{"compound": "Nb5V2C3N4", "space_group": "Imm2", "system": "-2.4% biaxial strain in the (001) plane", "method": "DFT-PBEsol", "largest C–ligand distance in the first coordination shell [Å]": 2.187, "strain perpendicular to the (001) plane [%]": 2.304}